Simulation summary

r2SCAN+rVV10 predicts that rhombohedral AmBr6Na3 [#146] has an energy above hull of 26 meV/atom, a cohesive energy of 3.28 eV/atom, a density of 4.28 g/cm³ and a formation energy with spin-orbit coupling of -1.798 eV/atom.